Simulation summary

With r²SCAN+U, we obtain for Mn$_7$O$_{48}$P$_{12}$Ti [P1] a DOS at E$_F$ of 0.27 per eV per atom.